* tetragonal NiP₄Si₃ (I4̄2m): PBEsol conventional cell volume (Z = 2) 277.0 Å³
* monoclinic Si₄TiZr (P2/c): SevenNet-0 (machine-learned potential) conventional cell volume 184.4 Å³, number of atoms in the cell 12
* hexagonal AlMg₂Zn (P6₃/mmc): r2SCAN volume of the unit cell 151.3 Å³, number of atoms in the cell 8
* tetragonal B₂S₄Zn (I4̄): PBE volume of the conventional unit cell 223.0 Å³, number of formula units Z 2
* rhombohedral B₆Ba₂CdO₁₂ (R3̄): SevenNet-l3i5 (machine-learned potential) volume of the conventional unit cell (hexagonal axes) 808.9 Å³, number of formula units Z 3, volume per atom 12.84 Å³
* orthorhombic Mg₂PtSnSr (Fmm2): r2SCAN volume of the unit cell (Z = 4) 495.0 Å³
* orthorhombic Bi₅Te₇Y₆ (Pmm2): r2SCAN+rVV10 unit cell volume 530.1 Å³, number of atoms in the cell 18
* hexagonal MoReS₄ (P6̄m2): PBE+D3(BJ) volume of the unit cell (Z = 1) 102.1 Å³
* rhombohedral BrCl₂Mg₆P₃ (R32): PBEsol unit cell volume (hexagonal axes) 828.5 Å³, number of atoms in the cell 36
* triclinic C₁₆H₁₈N₄O₄ (P1̄): r2SCAN+rVV10 volume of the conventional unit cell 369.6 Å³, number of formula units Z 1, volume per atom 8.800 Å³
* tetragonal NiO₆Sr₂W: r2SCAN cell volume (20 atoms) 244.2 Å³, volume per atom 12.21 Å³
* rhombohedral Bi₃LuO₆ (R3): r2SCAN unit cell volume (hexagonal axes, 30 atoms) 470.1 Å³, volume per atom 15.67 Å³
* monoclinic Be₂Se₃Zn (Cc): r2SCAN volume of the unit cell (Z = 4) 454.2 Å³
* orthorhombic AuHf₂Pd₂ (Cmcm): r2SCAN cell volume V (20 atoms) 357.6 Å³, volume per atom 17.88 Å³
* tetragonal GeMn₂PrSi (I4mm): r2SCAN unit cell volume (10 atoms) 186.6 Å³
* MnO (R-3m): r2SCAN+U unit cell volume (hexagonal axes, Z = 30) 660.0 Å³, volume per atom 11.00 Å³
* orthorhombic Mo₅Nb (Cmmm): PET-MAD-S 1.6 (machine-learned potential) volume of the conventional unit cell 193.5 Å³, number of formula units Z 2
* monoclinic GeSe₃Sn (P2₁/c): r2SCAN+rVV10 unit-cell volume (20 atoms) 550.1 Å³, volume per atom 27.51 Å³
* hexagonal Ni₂PtZn₃Zr₃ (P6̄2m): r2SCAN volume of the conventional unit cell (9 atoms) 145.0 Å³, volume per atom 16.11 Å³
* rhombohedral Al₂MgO₄ (R3m): LAK cell volume (hexagonal axes, Z = 6) 396.6 Å³
* YAg2 (I4/mmm): PBEsol cell volume V 122.8 Å³, number of atoms in the cell 6
* face-centered cubic Ar: r2SCAN+D3(BJ) unit-cell volume 148.5 Å³, number of atoms in the cell 4
* InAlO3 (R32): MACE-MPA-0 (machine-learned potential) unit-cell volume (hexagonal axes, Z = 6) 325.4 Å³
* cubic Mo₅Nb₃ (Im3̄m): PET-OMAD-S (machine-learned potential) volume of the unit cell 256.7 Å³, number of formula units Z 2